1. Sc2Ni2Bi (P4/mbm): r2SCAN meta-GGA unscreened plasma energy of free electrons 4.53 eV, least unscreened plasma energy over polarisations 2.98 eV, lowest plasmon 14.75 eV, sunlight absorbed by an opaque piece 40 %, daylight through a 10 nm film 20 %, width of hyperbolic range 0.18 eV
2. A15 Nb3Pb (Pm-3n): r2SCAN meta-GGA unscreened plasma energy of free electrons 3.44 eV, lowest plasmon 19.20 eV, plasmonic quality −ε1/ε2 at 633 nm 0.00, sunlight absorbed by an opaque piece 41 %, daylight through a 10 nm film 18 %, mean interband ε2 from 800 to 2500 nm 42
3. Nb4C2SbAs (P-6m2): r2SCAN meta-GGA unscreened plasma energy of free electrons 4.51 eV, least unscreened plasma energy over polarisations 4.44 eV, lowest plasmon 20.82 eV, plasmonic quality −ε1/ε2 at 633 nm 0.11, sunlight absorbed by an opaque piece 42 %, daylight through a 10 nm film 22 %
4. PdPtAgAl (P4mm): r2SCAN meta-GGA unscreened plasma energy of free electrons 6.97 eV, least unscreened plasma energy over polarisations 6.55 eV, plasmonic quality −ε1/ε2 at 633 nm 0.78, sunlight absorbed by an opaque piece 32 %, daylight through a 10 nm film 35 %, width of hyperbolic range 0.00 eV